Calculated properties

CsAuO in I4/mmm; r²SCAN+rVV10; shear modulus 11.3 GPa; Young's modulus 30 GPa
magnesium-doped AlN containing 2 mol% GaN, with a dopant concentration of 10^15 cm⁻³, after growth in 10^0 bar of hydrogen at 1275 °C and anion share 1 followed by annealing at 1275 °C; HSE (33% exact exchange) (remark: hydrogen from H2 or its compound with the anion, whichever gives it the lower chemical potential); acceptor level 0.900 eV